Computed values

compound	symmetry	method	result
NbW3S3Se5	#6	PBE+D3(BJ)	unit cell volume (Z = 1) 230.8 Å³
Sc2GaTiO6	#57	r2SCAN+U	volume of the conventional unit cell 431.2 Å³; number of atoms in the cell 40
FrLiCdTeSe	#20	PET-MAD-S 1.6+D3(BJ) (machine-learned potential)	unit cell volume 635.0 Å³; number of formula units Z 4
MgRu2Ge2	#139	PET-OMAD-S (machine-learned potential)	unit cell volume (10 atoms) 167.8 Å³
AcCuSb2	#129	r2SCAN+rVV10	unit cell volume 212.5 Å³; number of formula units Z 2; volume per atom 26.56 Å³
C15 ZrCo2	Fd-3m	MS2	unit-cell volume 331.0 Å³; number of formula units Z 8
Mg2Pt2SnO6(OH)4	#148	r2SCAN	cell volume (hexagonal axes, Z = 9) 2425 Å³
Nb3Se4	#176	r2SCAN+SOC	unit cell volume 308.3 Å³; number of atoms in the cell 14
Pb2TaSnO6	P4/mmm	SevenNet-l3i5 (machine-learned potential)	cell volume 142.7 Å³; number of atoms in the cell 10
TaSiC2	#156	PET-OMat-S (machine-learned potential)	unit cell volume 248.3 Å³; number of formula units Z 5
Au8In2Sb	#2	r2SCAN	volume of the unit cell (11 atoms) 225.8 Å³
HfPtZn	#63	PBEsol	unit cell volume (Z = 4) 200.3 Å³
KBiO3	Pn-3	r2SCAN+rVV10	cell volume (Z = 12) 999.0 Å³
SrAu2SiSe4	I222	r2SCAN+rVV10	volume of the conventional unit cell (16 atoms) 414.4 Å³; volume per atom 25.90 Å³
ZnHfN2	#156	r2SCAN	volume of the unit cell 48.19 Å³; number of formula units Z 1
BaSrNb2O6	#225	PET-OMat-S (machine-learned potential)	cell volume V 560.0 Å³; number of formula units Z 4; volume per atom 14.00 Å³
MnCoPd3Ni3	Pmm2	SevenNet-l3i5 (machine-learned potential)	conventional cell volume (Z = 1) 103.5 Å³
cadmium metastannate (CdSnO3)	#161	PBEsol	cell volume (hexagonal axes, Z = 6) 372.5 Å³
ScRhCuZn	#216	OFR2	unit-cell volume (Z = 4) 233.0 Å³
Li4Ca3Si2N6	P-1	PBEsol	volume of the conventional unit cell (15 atoms) 164.4 Å³
LaAlSi	I41md	r2SCAN	conventional cell volume (Z = 4) 275.4 Å³
MgAgPdZn	#47	r2SCAN	volume of the conventional unit cell (Z = 1) 62.40 Å³; volume per atom 15.60 Å³
η-Cu2In	#194	PET-OMAD-S (machine-learned potential)	volume of the unit cell 87.97 Å³; number of formula units Z 2; volume per atom 14.66 Å³
ScNaSnS4	#74	PET-OMat-S (machine-learned potential)	cell volume V 672.0 Å³; number of atoms in the cell 28; volume per atom 24.00 Å³